First-principles data

We ran HSE06 on SmBi₂O₄Cl (P4/mmm, no. 123) (remark: 4f levels left out) and found that its computed Eg is 2.31 eV.
When Y₄PBr₆ (Pbam, no. 55) is calculated with HSE06, the computed Eg is 0.00 eV.
When Sr2NCl3 (C2/m) is calculated with r²SCAN+rVV10, the computed Eg is 0.92 eV.
We ran HSE06 on LaMg₃P₃ (R3̄, no. 148) and found that its computed Eg is 1.81 eV.
When Sc2NbSb (Ama2) is calculated with LDA, the computed Eg is 0.00 eV.
We ran r²SCAN+rVV10 on K₃YSb₂Se₆ (C2/m, no. 12) and found that its computed Eg is 1.71 eV.
When Co₈Pt₃ (C2/m, no. 12) is calculated with r2SCAN, the computed Eg is 0.00 eV.
We ran r2SCAN on Sc₅Zr (Cm, no. 8) and found that its computed Eg is 0.00 eV.